Calculations on BaHfSe3 [Pnma] (no spin) with r²SCAN+rVV10 yield a density of 6.79 g/cm³ and a cohesive energy of 5.35 eV/atom.
Calculations on ThTaB4 [Cmmm] (no spin) with r²SCAN+rVV10 yield a density of 10.82 g/cm³, a cohesive energy of 7.33 eV/atom and a states at Fermi level of 0.211 per eV per atom.
Calculations on a-W75Zr25 with r²SCAN (remark: a learned potential made the glass; some cells are partly ordered) yield a density of 14.8 g/cm³.
Calculations on La5Ru3Ga2 [I2_13] with r²SCAN yield a density of 7.78 g/cm³, an energy above competing phases of -39 meV/atom, a cohesive energy of 4.95 eV/atom and a states at Fermi level of 0.69 per eV per atom.
With r²SCAN+rVV10, we obtain for CsCu2NbSe2S2 [Ama2] a density of 4.64 g/cm³, an energy above competing phases of -1 meV/atom and a cohesive energy of 4.37 eV/atom.
With r²SCAN, we obtain for Sc4RhPt2Ga [R-3m] a density of 8.674 g/cm³, a mean distance to the nearest neighbour of 2.807 Å, a lattice constant a of 4.643 Å, a lattice constant c of 22.85 Å and a mean distance from the Pt site to its 14 nearest neighbours of 3.036 Å.
With r²SCAN, we obtain for NiPtSi [P-62m] a density of 12.39 g/cm³, an energy above competing phases of 32 meV/atom, a cohesive energy of 5.62 eV/atom and a states at Fermi level of 0.23 per eV per atom.
Calculations on LaOs3IrAs12 [R-3] with r²SCAN yield a density of 9.50 g/cm³ and a cohesive energy of 4.64 eV/atom.